Computed values

MoCrNiRh (space group Pmmm, no. 47) by r2SCAN with spin–orbit coupling -> spin magnetisation 0.24 T
FePtSb6 (space group C2/m) by r2SCAN+rVV10 -> elastic constant (C46) 0.0 GPa
TiMoSi2 (space group Immm, no. 71) by AM05 -> calculated band gap 0.00 eV
LiCa4Ag3 (space group Pmm2) by r2SCAN meta-GGA -> absorption of a small sphere in water (400 to 700 nm) 58 μm²/μm³, absorption of a small sphere in water (700 to 1350 nm) 4.3 μm²/μm³
AgTaMoO6 (space group P-31c, no. 163) by r2SCAN shifted to the HSE06 gap -> calculated onset above band gap 0.23 eV, onset of direct absorption at 10 per μm 2.62 eV, direct absorption at 589 nm 0.00 per μm, efficiency of an ideal solar cell 0.5 μm thick by direct absorption 14.6 %
LaV3O9 (space group P21/m), holes by r2SCAN with spin–orbit coupling (remark: The holes are so heavy that they may hop rather than move in bands, which the calculation assumes) -> Seebeck coefficient at 300 K (doping 1e+18 per cm³) 759 μV/K, Seebeck coefficient at 300 K (doping 1e+19 per cm³) 561 μV/K, Seebeck coefficient at 300 K (doping 1e+20 per cm³) 363 μV/K, Seebeck coefficient at 300 K (doping 1e+21 per cm³) 166 μV/K
Mg14MnVO16 (space group Pmmm, no. 47) by r2SCAN+U -> mean Bader basin volume (Mg) 4.5 Å³, mean Bader basin volume (Mn) 8.9 Å³, mean Bader basin volume (V) 9.3 Å³, mean Bader basin volume (O) 13.9 Å³
Ca2MgSn3Te6 (space group C2/m, no. 12) by r2SCAN+rVV10 -> vibrational free energy (50 K) 17 meV/atom, vibrational free energy (100 K) 9 meV/atom, vibrational free energy (200 K) -22 meV/atom, vibrational free energy (298 K) -64 meV/atom, vibrational free energy (600 K) -239 meV/atom, vibrational free energy (1000 K) -530 meV/atom
HfTiNb2O6N2 (space group P-1, no. 2) by r2SCAN meta-GGA -> density 6.93 g/cm³, cohesive energy 6.94 eV/atom
Ti4FeRh (space group P4/mmm) by r2SCAN meta-GGA -> elastic constant (C11) 239 GPa, elastic constant (C13) 93.7 GPa, elastic constant (C33) 243 GPa, elastic constant (C44) 78.2 GPa, elastic constant (C66) 65.8 GPa
TaMo2 (space group I4/mmm) by r2SCAN meta-GGA -> width of hyperbolic range 0.00 eV, mean interband ε2 from 800 to 2500 nm 37
NaCmMo2O8 (space group I-4, no. 82) by r2SCAN meta-GGA -> field gradient Vzz (Na) -0.32 ×10²¹ V/m², field gradient's asymmetry (Na) 0.00, quadrupole coupling size (Na) 0.808 MHz, highest NQR line (Na) 0.404 MHz